DFT results

Calculations on Ag2AuIn [F-43m] with DFT (r2SCAN) yield an energy above the convex hull of 36 meV/atom, a cohesive energy (E_coh) of 3.00 eV/atom, a total DOS at the Fermi energy of 0.26 per eV per atom, an unrenormalized Sommerfeld coefficient γ_0 of 2.44 mJ/(mol K²), a ρ_calc of 11.91 g/cm3 and an E_form (SOC) of -0.113 eV/atom.
With DFT (r2SCAN), we obtain for V5IrPt4 [No. 123] an energy above the convex hull of 41 meV/atom, a cohesive energy (E_coh) of 5.94 eV/atom, a total DOS at the Fermi energy of 0.64 per eV per atom, an unrenormalized Sommerfeld coefficient γ_0 of 15.0 mJ/(mol K²), a ρ_calc of 14.45 g/cm3 and an E_form (SOC) of -0.620 eV/atom.
With DFT (r2SCAN), we obtain for La2IrPt3Ge4 [No. 115] an energy above the convex hull of 28 meV/atom, a cohesive energy (E_coh) of 5.74 eV/atom, a total DOS at the Fermi energy of 0.58 per eV per atom, an unrenormalized Sommerfeld coefficient γ_0 of 13.8 mJ/(mol K²), a ρ_calc of 11.64 g/cm3 and an E_form (SOC) of -0.972 eV/atom.
Calculations on Lu6IrO12 [No. 148] with DFT (r2SCAN) yield a C_V at 50 K of 74 J/(mol K), a C_V at 100 K of 169 J/(mol K), a C_V at 200 K of 304 J/(mol K), a C_V at 298 K of 374 J/(mol K), a C_V at 600 K of 445 J/(mol K) and a C_V at 1000 K of 462 J/(mol K).